Crystal & Symmetry & Functional & N(EF) including spin-orbit coupling [per eV per atom] & Spin-orbit-corrected cohesive energy E_coh [eV atom⁻¹] \\
\hline
W3Nb & P4/mmm & r2SCAN meta-GGA & 0.37 & 7.33 \\